Computed values

MACE-MPA-0 (machine-learned potential) run on Nb2ZrGeO8 in I-42m finished: ΔHf = -2.61 eV/atom
r2SCAN run on ErAl3(BO3)4 in R32, at 300 K finished: third- to second-order force ratio F3/F2 in percent at classical thermal displacements = 11, four-phonon percentage of the total scattering rate of heat-carrying phonons = 6, coherence contribution to lattice thermal conductivity in percent = 6